First-principles data

Mg2TiSe4 in No. 227, at 1.5 GPa / PET-OMAD-S (machine-learned potential) / lowest zone-center optical phonon frequency (negative if imaginary): 58.24 1/cm
SrRhGe3 in No. 107, at 2.5 GPa / r²SCAN / lowest zone-center optical phonon frequency (negative if imaginary): 109.4 1/cm
GaBiTe2 in No. 166 / PET-OMat-S (machine-learned potential) / lowest zone-center optical phonon frequency (negative if imaginary): 14.82 1/cm
V5Pt in No. 65 / SevenNet-l3i5 (machine-learned potential) / lowest zone-center optical phonon frequency (negative if imaginary): 73.39 1/cm
CsRb3H4Po4 in No. 44 / PET-MAD-S 1.6 (machine-learned potential) / lowest zone-center optical phonon frequency (negative if imaginary): -87.09 1/cm
RbLiGa2S4 in No. 82 / GGA-PBEsol / lowest zone-center optical phonon frequency (negative if imaginary): 62.70 1/cm
Nb4CuGa in No. 97 / GGA-PBEsol / lowest zone-center optical phonon frequency (negative if imaginary): 109.2 1/cm
Pb2HgSn3Se6 in C2/m, -2% uniaxial strain along [010] / GGA-PBEsol / lowest zone-center optical phonon frequency (negative if imaginary): 26.16 1/cm
YCoSi in No. 129 / r²SCAN / lowest zone-center optical phonon frequency (negative if imaginary): 140.0 1/cm
CuInSn in P42/mmc / LDA / lowest zone-center optical phonon frequency (negative if imaginary): 69.31 1/cm
MgCdZnTe2Se in No. 5 / r²SCAN / lowest zone-center optical phonon frequency (negative if imaginary): 40.31 1/cm / orientationally averaged electronic relative permittivity ε_r,∞: 6.357 / n_avg (long-wavelength limit, mean over directions): 2.521
Fr2LuAgBr6 in No. 225, +1.5% uniaxial strain along [110], other dimensions held / r²SCAN / lowest zone-center optical phonon frequency (negative if imaginary): 23.13 1/cm / orientationally averaged electronic relative permittivity ε_r,∞: 3.400 / n_avg (long-wavelength limit, mean over directions): 1.844
BeMg4S3Te2 in No. 160 / GGA-PBEsol / lowest zone-center optical phonon frequency (negative if imaginary): 19.60 1/cm
Cu3Au-type Ni3In, -1% uniaxial strain along [110] / r²SCAN / lowest zone-center optical phonon frequency (negative if imaginary): 136.6 1/cm
Ir2Cd3 in No. 164, on the lattice of Ir2In3 / BEEF-vdW / lowest zone-center optical phonon frequency (negative if imaginary): 74.35 1/cm
SrCoF6 in No. 166 / r²SCAN / lowest zone-center optical phonon frequency (negative if imaginary): -45.95 1/cm